| Compound | Space group | Method | Wavenumber of the lowest-lying optical phonon at the Brillouin zone centre (negative if imaginary) [cm⁻¹] | Average linear CTE at 300 K [10⁻⁶/K] | Linear thermal expansion coefficient perpendicular to the c axis at 300 K [10⁻⁶/K] | Linear expansion coefficient α∥c at 300 K [10⁻⁶/K] | Grüneisen parameter at 300 K | Isobaric heat capacity at 300 K [J/(mol K)] |
|---|---|---|---|---|---|---|---|---|
| N3 Ta1 W2 | R32, rhombohedral | DFT-PBEsol | 143.8 | 6.171 | 6.134 | 6.244 | 2.213 | 122.58 |